Simulation summary

When monoclinic Mn2V3O8 [No. 12] is calculated with spin-polarised G₀W₀@HSE06 (with PBEsol+U's spin-orbit coupling added), the conduction-band-edge exchange splitting ΔE_ex (G₀W₀/HSE06 + SOC) is 0.00 eV, the fundamental gap from one-shot GW on top of HSE06 including spin–orbit effects is 2.58 eV and the separation between the CBM and the lowest empty d state in spin-orbit-corrected one-shot GW starting from HSE06 is 0.00 eV.